L12 Pd3Au | DFT (PBE) | cell volume: 63.76 Å³ | number of atoms in the cell: 4
LiPGeO4 (No. 82) | PET-MAD-S 1.6 (machine-learned potential) | cell volume (Z = 2): 189.6 Å³
Sc3B5As4P4 (No. 6) | PET-OMat-S (machine-learned potential) | cell volume: 276.1 Å³ | number of atoms in the cell: 16
TlFeS2 (C2/m) | r²SCAN+rVV10 (remark: not the ground state; doubtful) | cell volume (16 atoms): 340.0 Å³
Fe4As3PTe4 (P1) | DFT (PBEsol) | cell volume: 204.7 Å³ | number of atoms in the cell: 12 | volume per atom: 17.06 Å³
Mg3ZnSe4 (No. 215) | DFT (PBE) | cell volume: 208.5 Å³ | number of atoms in the cell: 8
SrCaSnPbO6 (No. 82) | SevenNet-l3i5 (machine-learned potential) | cell volume: 283.0 Å³ | number of atoms in the cell: 20 | volume per atom: 14.15 Å³
ZrTiSi4 (P2/c) | r2SCAN meta-GGA | cell volume: 184.1 Å³ | number of formula units Z: 2